First-principles data

Ga4P3N [Cm] was studied in LDA, where its unit cell volume (16 atoms) equals 282.7 Å³ and its volume per atom equals 17.67 Å³.
Within PBEsol, orthorhombic Ag3SeF2 [Immm] is found to have a unit-cell volume of 196.0 Å³ and a number of formula units Z of 2.
Within rigid-ion Morse (force field), rhombohedral Co2ZrTiO6 [R3] is found to have a unit cell volume (hexagonal axes, 30 atoms) of 338.2 Å³.
Within r2SCAN, trigonal Ni2Zn2Ge [P-3m1] is found to have a conventional cell volume of 67.20 Å³ and a number of atoms in the cell of 5.